DFT results

Calculations on C12H8N2O6S (Pmn21) with HSE06 yield a computed direct band gap of 3.94 eV and a computed energy gap including spin-orbit interaction of 3.93 eV. With r2SCAN, we obtain for tetragonal MgCuSi (P4/nmm, No. 129) a wavelength at the reflectance minimum of 550 nm and a reflectance R(λ_dip) of 19 %. With BEEF-vdW, we obtain for triclinic KB3S5 (P1, No. 1) a B0 of 25 GPa. With vdW-DF-C09, we obtain for monoclinic MoTlOCl4 (C2, No. 5) (under biaxial strain of -0.75% in the (100) plane) a maximum local spin moment of 0.737 Bohr magnetons, an E_strained − E_unstrained of 0.467 meV/atom and a mean in-plane stress σ∥ (positive = tensile) of -0.443 GPa. Calculations on Sc2CoSn2 (I41/amd) with r2SCAN yield an EFG Vzz (Sc) of 3.26 ×10²¹ V/m², a η of the EFG at Sc of 0.81, a magnitude of CQ(Sc) of 17.4 MHz, a highest NQR transition frequency for Sc of 3.46 MHz, an EFG Vzz (Co) of 3.52 ×10²¹ V/m² and a η of the EFG at Co of 0.00. Calculations on tetragonal GdOs2Al2B (P4/mmm, No. 123) with r2SCAN yield an unscreened free-carrier plasma energy ħω_p of 3.52 eV, a lowest principal unscreened plasma frequency of 3.32 eV, a first (lowest) plasmon energy of 15.24 eV, a solar absorptivity of the opaque material of 52 %, a daylight transmittance of a 10 nm film of 38 % and a hyperbolic bandwidth of 0.00 eV. With PBEsol, we obtain for the (1 0 1) facet of tetragonal SrMg3La2 (P4/mmm, No. 123) (t_film = 15.1 Å) a γ_surf of 0.86 J/m2. Calculations on tetragonal Fe4Pd15Cu (P4/mmm, No. 123) with r2SCAN yield an electronic DOS at the Fermi energy of 0.63 per eV per atom.